Simulation summary

## MgI2 on MoSTe
r²SCAN+rVV10 with HSE06 band edges results
electron barrier from the lower sheet into the upper: 0.728 eV